DFT results

Compound	Space group	System	Functional	Result
FeAl<sub>3</sub>(001) surface	P4<sub>2</sub>/mnm, no. 136	top layer Al, then FeAl	r2SCAN	outward displacement of the outermost Al atoms relative to the slab centre -0.20 Å
Ni3Co3Te2O16	Cm	-	HSE06	theoretical E<sub>g</sub> (direct) 0.43 eV